Compound  Symmetry  Method  Cell volume V [Å³]  Number of atoms in the cell  Volume per atom [Å³]
AlCuNiSc  F-43m, No. 216  HSE  228.9  16  14.31